First-principles data

Calculations on Ga2AlSb2P (Imm2) with r²SCAN+D4 yield a conventional cell volume of 306.1 Å³ and a number of formula units Z of 2. With PET-OMat-S (machine-learned potential), we obtain for tetragonal dimolybdenum nitride a conventional cell volume of 144.6 Å³, a number of atoms in the cell of 12 and a volume per atom of 12.05 Å³. Calculations on Sb₂Po₂Se (Pnma, orthorhombic) with r²SCAN+D4 yield a conventional cell volume of 688.0 Å³ and a number of atoms in the cell of 20. With PBE, we obtain for NiPdSi (F4̄3m, cubic) a conventional cell volume (Z = 4) of 175.5 Å³. Calculations on TlRb₂BO₃ (P2₁3, cubic) with r²SCAN yield a conventional cell volume of 565.9 Å³ and a number of formula units Z of 4. Calculations on PbCd₃Se₄ (R3m, rhombohedral) with optB88-vdW yield a conventional cell volume (hexagonal axes, 24 atoms) of 763.7 Å³. With r²SCAN, we obtain for Al₃Pt₂ (P3̄m1, trigonal) a conventional cell volume of 79.70 Å³ and a number of atoms in the cell of 5. Calculations on LuLaSbTe (R3m, rhombohedral) with optB86b-vdW yield a conventional cell volume (hexagonal axes) of 366.2 Å³, a number of atoms in the cell of 12 and a volume per atom of 30.51 Å³. Calculations on AlGa₃P₄ (I4̄2m, tetragonal) with SevenNet-l3i5 (machine-learned potential) yield a conventional cell volume of 666.6 Å³ and a number of atoms in the cell of 32. With r²SCAN+rVV10, we obtain for AlGa₂In₂Sb₅ (I4̄m2, tetragonal) a conventional cell volume of 619.6 Å³ and a number of formula units Z of 2. Calculations on GaRuMg (Amm2, orthorhombic) with PET-MAD-S 1.6 (machine-learned potential) yield a conventional cell volume of 176.9 Å³, a number of formula units Z of 4 and a volume per atom of 14.74 Å³. With rev-vdW-DF2, we obtain for WMoS₆ (P4cc, tetragonal) a conventional cell volume (16 atoms) of 383.4 Å³. Calculations on V₄Ti₃Nb₂ (P3̄m1, trigonal) with HSE06 yield a conventional cell volume of 139.8 Å³ and a number of atoms in the cell of 9. Calculations on AgPt₂Pd₆ (Immm, orthorhombic) with SevenNet-l3i5 (machine-learned potential) yield a conventional cell volume (Z = 2) of 283.9 Å³. Calculations on CoRb₃H₆ (Fm3̄m, cubic) with optB86b-vdW yield a conventional cell volume of 604.3 Å³ and a number of formula units Z of 4. Calculations on skutterudite rhodium triantimonide with HSE06+D3 yield a conventional cell volume of 758.7 Å³ and a number of formula units Z of 8. Calculations on CuAuSb (F4̄3m, cubic) with HSE06 yield a conventional cell volume (12 atoms) of 247.4 Å³ and a volume per atom of 20.62 Å³. Calculations on Al₅P₂As₃ (R3m, rhombohedral) with r²SCAN+rVV10 yield a conventional cell volume (hexagonal axes) of 653.5 Å³ and a number of formula units Z of 3. With PBEsol, we obtain for CuKS (Pnma, orthorhombic) a conventional cell volume (Z = 4) of 344.6 Å³. With PBEsol, we obtain for NbTiGe₂Si₂ (C2, monoclinic) a conventional cell volume (Z = 2) of 178.3 Å³. With TPSS, we obtain for Nb₂Ti (Fd3̄m, cubic) a conventional cell volume of 444.6 Å³, a number of formula units Z of 8 and a volume per atom of 18.52 Å³. With PBEsol, we obtain for rhombohedral BiBa₂SbO₆ a conventional cell volume (hexagonal axes, Z = 3) of 470.2 Å³. With r²SCAN, we obtain for K2SbO2(PO4) (Cmcm) a conventional cell volume of 630.8 Å³ and a number of formula units Z of 4. With MACE-MPA-0 (machine-learned potential), we obtain for Mg3ZnS4 (P4/mmm) a conventional cell volume of 139.7 Å³ and a number of formula units Z of 1.